{"formula": "Bi4Ti3O12", "sg": "Aea2", "xc": "r2SCAN+rVV10", "volume of the unit cell (Z = 4) [Å³]": 961.4}
{"formula": "γ-Si3N4", "sg": "Fd-3m", "xc": "PET-OMat-S+D3(BJ) (machine-learned potential)", "volume of the unit cell [Å³]": 462.9, "number of formula units Z": 8}
{"formula": "orthorhombic CuLuPbSe2S", "sg": "Pnma", "xc": "r²SCAN", "volume of the unit cell [Å³]": 554.2, "number of formula units Z": 4, "volume per atom [Å³]": 23.09}
{"formula": "tetragonal GaMg2", "sg": "I4/mcm", "xc": "r²SCAN", "volume of the unit cell (12 atoms) [Å³]": 243.5}
{"formula": "orthorhombic InAl2Co3Ir3Hf3", "sg": "Imm2", "xc": "r²SCAN", "volume of the unit cell (24 atoms) [Å³]": 367.3}
{"formula": "tetragonal Co2YKO5", "sg": "P4/mmm", "xc": "r2SCAN+U", "volume of the unit cell [Å³]": 109.1, "number of formula units Z": 1}
{"formula": "Ag2ZnSnS4", "sg": "I-4", "xc": "HSE06+D3", "volume of the unit cell [Å³]": 355.8, "number of atoms in the cell": 16, "volume per atom [Å³]": 22.24}
{"formula": "rhombohedral TiMg", "sg": "R-3m", "xc": "DFT-LDA", "volume of the unit cell (hexagonal axes) [Å³]": 107.7, "number of atoms in the cell": 6}
{"formula": "tetragonal AlMg2CuTe4", "sg": "I-42m", "xc": "r²SCAN", "volume of the unit cell (Z = 2) [Å³]": 487.8}
{"formula": "orthorhombic Al9Mo2Nb", "sg": "Fmmm", "xc": "PET-OMat-S (machine-learned potential)", "volume of the unit cell [Å³]": 741.6, "number of atoms in the cell": 48}
{"formula": "monoclinic WTi3B4", "sg": "Pm", "xc": "r²SCAN", "volume of the unit cell [Å³]": 83.12, "number of formula units Z": 1, "volume per atom [Å³]": 10.39}
{"formula": "Al2AsSb", "sg": "R3m", "xc": "DFT-LDA", "volume of the unit cell (hexagonal axes, 12 atoms) [Å³]": 306.5}
{"formula": "Fe4Co3Pt", "sg": "P4/mmm", "xc": "GGA-PBE", "volume of the unit cell (8 atoms) [Å³]": 97.55}
{"formula": "C22H40N10O8", "sg": "P-1", "xc": "r2SCAN+rVV10", "volume of the unit cell (Z = 1) [Å³]": 678.4, "volume per atom [Å³]": 8.480}
{"formula": "SrCaScAgTe4", "sg": "P2/m", "xc": "TPSS", "volume of the unit cell [Å³]": 245.7, "number of atoms in the cell": 8, "volume per atom [Å³]": 30.71}
{"formula": "Sc2CSe", "sg": "R-3m", "xc": "CHGNet 0.3.0 (machine-learned potential)", "volume of the unit cell (hexagonal axes, 12 atoms) [Å³]": 200.5}
{"formula": "olivine-type MnCaGeO4", "xc": "r2SCAN+U", "volume of the unit cell (Z = 4) [Å³]": 377.2}
{"formula": "rhombohedral Al2Li3", "sg": "R-3m", "xc": "BLYP", "volume of the unit cell (hexagonal axes) [Å³]": 248.8, "number of formula units Z": 3}
{"formula": "tetragonal ZnPt2Sc", "sg": "I4/mmm", "xc": "PET-MAD-S 1.6 (machine-learned potential)", "volume of the unit cell (8 atoms) [Å³]": 125.4}
{"formula": "tetragonal CaFr2Br4", "sg": "I4/mmm", "xc": "r2SCAN+rVV10", "volume of the unit cell [Å³]": 578.6, "number of atoms in the cell": 14, "volume per atom [Å³]": 41.33}
{"formula": "Pd2AuAl3", "sg": "P4/mmm", "xc": "SOGGA", "volume of the unit cell [Å³]": 87.22, "number of formula units Z": 1}
{"formula": "hexagonal SnCaN2", "sg": "P6_3/mmc", "xc": "HSE", "volume of the unit cell [Å³]": 207.2, "number of formula units Z": 4, "volume per atom [Å³]": 12.95}
{"formula": "triclinic RuLaBa2O6", "sg": "P-1", "xc": "r²SCAN", "volume of the unit cell [Å³]": 156.8, "number of atoms in the cell": 10, "volume per atom [Å³]": 15.68}
{"formula": "monoclinic Mo8Ta3", "sg": "C2/m", "xc": "GGA-PBEsol", "volume of the unit cell [Å³]": 349.1, "number of formula units Z": 2}